BiScKr2F6 (space group Fm-3m), gap: HSE06, wavelength: 193, thickness: 500 by an independent-particle absorption spectrum (r2SCAN, shifted to HSE06's gap) -> Abbe number 50.4
Li2BAsO4 (space group Cc, no. 9), gap: HSE06, wavelength: 589, thickness: 500 by an independent-particle absorption spectrum (r2SCAN, shifted to HSE06's gap) -> Abbe number 39.8
aluminum oxychloride (AlOCl) (space group Pca21, no. 29) by an independent-particle absorption spectrum (r2SCAN+rVV10, shifted to G0W0's gap) -> Abbe number 80.2, spread of the onset of absorption between polarisations 0.49 eV, limiting solar efficiency of a film 500 nm thick 0.0 %, absorption coefficient at 230 nm 0.00 per μm, birefringence at 230 nm 0.081, refractive index at 230 nm 1.63
Ca2(O2)F2 (space group P-3m1), gap: HSE06, wavelength: 589, thickness: 500 by an independent-particle absorption spectrum (r2SCAN, shifted to HSE06's gap) -> Abbe number 70.0
NaPa3O8 (space group C2/m, no. 12), gap: HSE06, wavelength: 589, thickness: 500 by an independent-particle absorption spectrum (r2SCAN+rVV10, shifted to HSE06's gap) -> Abbe number 28.2
NaSi2BO6 (space group C2, no. 5), gap: HSE06, wavelength: 589, thickness: 500 by an independent-particle absorption spectrum (r2SCAN, shifted to HSE06's gap) -> Abbe number 89.0
Ca2HgTeO6 (space group P-1), gap: HSE06, wavelength: 589, thickness: 500 by an independent-particle absorption spectrum (r2SCAN, shifted to HSE06's gap) -> Abbe number 24.3